Calculated properties

Crystal  Symmetry  Method  Result
Y2CuAu3Ge4  P-4m2  r2SCAN  average QTAIM charge of Y 1.80 e; average QTAIM charge of Cu -0.06 e; average QTAIM charge of Au -1.07 e; average QTAIM charge of Ge -0.08 e
Y2RhPtGa4  No. 38  r2SCAN  average QTAIM charge of Y 1.71 e; average QTAIM charge of Rh -1.31 e; average QTAIM charge of Pt -1.66 e; average QTAIM charge of Ga -0.11 e
CeTa3O9  No. 12  r2SCAN+U  average QTAIM charge of Ce 2.25 e; average QTAIM charge of Ta 3.05 e; average QTAIM charge of O -1.27 e
Ca2Au3Zn4Al  No. 115  r2SCAN  average QTAIM charge of Ca 1.45 e; average QTAIM charge of Au -1.26 e; average QTAIM charge of Zn -0.01 e; average QTAIM charge of Al 0.93 e
NiPtSnO6  No. 102  r2SCAN+U  average QTAIM charge of Ni 1.46 e; average QTAIM charge of Pt 2.00 e; average QTAIM charge of Sn 2.59 e; average QTAIM charge of O -1.01 e
V3RhN  No. 221  r2SCAN  average QTAIM charge of V 1.15 e; average QTAIM charge of Rh -1.59 e; average QTAIM charge of N -1.86 e
La8P3Se5  R-3m  r2SCAN+rVV10  average QTAIM charge of La 1.61 e; average QTAIM charge of P -1.89 e; average QTAIM charge of Se -1.45 e
La6IrIn3  Pnnm  r2SCAN  average QTAIM charge of La 1.13 e; average QTAIM charge of Ir -2.21 e; average QTAIM charge of In -1.52 e
AgNiTe4  No. 10  r2SCAN+rVV10  average QTAIM charge of Ag 0.11 e; average QTAIM charge of Ni 0.10 e; average QTAIM charge of Te -0.05 e
NdNi2B2C  No. 139  r2SCAN  average QTAIM charge of Nd 1.70 e; average QTAIM charge of Ni -0.13 e; average QTAIM charge of B 0.47 e; average QTAIM charge of C -2.38 e
K4SnSb2F14  No. 2  r2SCAN  average QTAIM charge of K 0.91 e; average QTAIM charge of Sn 2.82 e; average QTAIM charge of Sb 2.22 e; average QTAIM charge of F -0.78 e
W3Mn20C6  No. 166  r2SCAN  average QTAIM charge of W 0.09 e; average QTAIM charge of Mn 0.42 e; average QTAIM charge of C -1.45 e